Simulation summary

Formula	Space group	Case	Method	Result
Ni3Sn4	R-3m	-	r²SCAN	critical temperature Tc (Coulomb pseudopotential μ* = 0.10) 0.00 K; critical temperature Tc (Coulomb pseudopotential μ* = 0.16) 0.00 K
lanthanum magnesium titanate	P21/c, No. 14	Ti antisite on the Mg site	r2SCAN with HSE06 band edges	unpaired-spin count for q = +2 0.00; unpaired-spin count for q = +1 1; unpaired-spin count for q = 0 2; unpaired-spin count for q = -1 3
CaAuBi	R3m	-	r2SCAN+rVV10	Re(ε) at 633 nm 6.9; imaginary relative permittivity (2nk) at 633 nm 17
IrNiMg2	Fm-3m, No. 225	-	r²SCAN	E_form -0.25 eV/atom